Simulation summary

According to r2SCAN+rVV10, NaBi4Te7 (P-3m1) has a volume of the conventional unit cell (Z = 1) of 407.2 Å³.
According to r2SCAN, SrRh2SiGe (P4/nmm) has a cell volume of 180.7 Å³, a number of formula units Z of 2 and a volume per atom of 18.07 Å³.
According to r2SCAN, Li6Nb2O7 (P-1) has a cell volume V (15 atoms) of 147.3 Å³.
According to SCAN+rVV10, Mg4IrPtAl2 (P-6m2) has a unit cell volume (8 atoms) of 137.2 Å³.
According to Stillinger-Weber (force field), Hg5S3SeTe (Imm2) has a unit cell volume of 544.5 Å³ and a number of formula units Z of 2.
According to PBEsol, hafnium mononitride (P-6m2) has a unit cell volume (2 atoms) of 23.38 Å³ and a volume per atom of 11.69 Å³.
At the PBEsol level, Pb3Zr2Se7 (I4/mmm) shows a cell volume of 660.6 Å³ and a number of atoms in the cell of 24.
According to r2SCAN+D3(BJ), NbWS4 (Cm) has a cell volume V (Z = 2) of 221.9 Å³.
According to PET-OMat-S (machine-learned potential), ZrTiAg (I4mm) has a unit cell volume of 116.5 Å³ and a number of formula units Z of 2.
According to LDA, Pb2SnO3 (P21/m) has a unit cell volume of 223.6 Å³ and a number of atoms in the cell of 12.
According to PBEsol, Sc2Al2B3N7 (Imm2) has a cell volume V of 258.3 Å³ and a number of formula units Z of 2.
According to non-SCC DFTB (tight binding), pyrite-type silicon dioxide (Pa-3) has a cell volume V of 83.85 Å³, a number of atoms in the cell of 12 and a volume per atom of 6.987 Å³.